Simulation summary

B4N3P (Cm)
functional: PBEsol
volume of the conventional unit cell: 116.3 Å³
number of atoms in the cell: 16

Sr3Ca3Zn2 (Pmm2)
functional: PET-OMat-S (machine-learned potential)
volume of the conventional unit cell (16 atoms): 600.7 Å³

Sn (Cmcm)
functional: r2SCAN
volume of the conventional unit cell (24 atoms): 915.1 Å³

wolframite-type scandium tantalate (P2/c, #13)
functional: PBEsol
volume of the conventional unit cell: 139.2 Å³
number of atoms in the cell: 12

NbMg2N3 (Cmc21, #36)
functional: r2SCAN
volume of the conventional unit cell: 315.6 Å³
number of atoms in the cell: 24
volume per atom: 13.15 Å³

TaZrB2 (P4/mmm, #123)
functional: MACE-MPA-0 (machine-learned potential)
volume of the conventional unit cell: 53.61 Å³
number of atoms in the cell: 4

ScLiGeS3 (P21/m, #11)
functional: r²SCAN+rVV10
volume of the conventional unit cell (12 atoms): 234.8 Å³

MnW (Cmmm, #65)
functional: PBE
volume of the conventional unit cell: 55.61 Å³
number of formula units Z: 2
volume per atom: 13.90 Å³

Cs2Se2 (P-62m, #189)
functional: r²SCAN+rVV10
volume of the conventional unit cell: 517.8 Å³
number of atoms in the cell: 12

Ca6S5Te (C2/m, #12)
functional: r2SCAN
volume of the conventional unit cell: 590.9 Å³
number of formula units Z: 2
volume per atom: 24.62 Å³

GaAlIn2SSe3 (P3m1, #156)
functional: PBE+D3(BJ)
volume of the conventional unit cell (8 atoms): 207.3 Å³

GaSr2SbO6 (P4/mmm, #123)
functional: MACE-MPA-0 (machine-learned potential)
volume of the conventional unit cell (10 atoms): 128.9 Å³

ZrNbAlC (P-6m2)
functional: r2SCAN
volume of the conventional unit cell (Z = 2): 126.4 Å³

indium monosulfide (I4/mmm, #139)
functional: r²SCAN+rVV10
volume of the conventional unit cell (Z = 4): 176.2 Å³

Ag4Pd4Mg (I4/mmm, #139)
functional: PET-OMat-S (machine-learned potential)
volume of the conventional unit cell: 296.8 Å³
number of formula units Z: 2

B4N3Sb (Pmm2, #25)
functional: PBE+D3(BJ)
volume of the conventional unit cell (Z = 1): 106.8 Å³

TaAl7 (Fm-3m)
functional: r2SCAN
volume of the conventional unit cell: 511.7 Å³
number of atoms in the cell: 32
volume per atom: 15.99 Å³

bilayer Ruddlesden–Popper La-327 (Cmcm, #63)
functional: r2SCAN
volume of the conventional unit cell (48 atoms): 602.9 Å³

Hg4MgSe3Te2 (R3m, #160)
functional: PET-MAD-S 1.6 (machine-learned potential)
volume of the conventional unit cell (hexagonal axes): 943.1 Å³
number of formula units Z: 3
volume per atom: 31.44 Å³

CuAg2AsSe4 (I-4, #82)
functional: r²SCAN+rVV10
volume of the conventional unit cell: 383.2 Å³
number of formula units Z: 2

hcp zinc
functional: PET-MAD-S 1.6 (machine-learned potential)
volume of the conventional unit cell (2 atoms): 30.21 Å³

In2Sc2La3N7 (I4/mmm, #139)
functional: PET-OMat-S (machine-learned potential)
volume of the conventional unit cell (Z = 2): 431.9 Å³
volume per atom: 15.43 Å³

TlLu(SO4)2 (P-3m1)
functional: r2SCAN
volume of the conventional unit cell: 200.9 Å³
number of atoms in the cell: 12

Mg2Mo3O8 (P63mc)
functional: PBEsol
remark: doubtful: the cells may differ in a second way, such as a distortion that only some of them made, so their differences needn't come from the stated change
volume of the conventional unit cell: 295.1 Å³
number of formula units Z: 2

AlCu4 (Cmmm, #65)
functional: r2SCAN
volume of the conventional unit cell (Z = 2): 135.7 Å³

CrZn2Ge2 (Imm2, #44)
functional: PET-OMat-S (machine-learned potential)
volume of the conventional unit cell: 180.3 Å³
number of formula units Z: 2

CuLuSrS3 (Cmcm, #63)
functional: PET-OMAD-S (machine-learned potential)
volume of the conventional unit cell: 489.4 Å³
number of atoms in the cell: 24
volume per atom: 20.39 Å³

lithium zinc phosphide (P63mc, #186)
functional: r2SCAN
volume of the conventional unit cell: 90.00 Å³
number of formula units Z: 2
volume per atom: 15.00 Å³

TiSi2O6 (C2)
functional: PBEsol
volume of the conventional unit cell (Z = 2): 265.4 Å³

Pt2Cu13 (P-1)
functional: EAM (force field)
volume of the conventional unit cell (15 atoms): 175.4 Å³

PtMg15S16 (Im-3m, #229)
functional: r²SCANh
volume of the conventional unit cell (64 atoms): 1124 Å³
volume per atom: 17.57 Å³

ZnAl2S4 (P-42m)
functional: PBEsol
volume of the conventional unit cell: 140.6 Å³
number of atoms in the cell: 7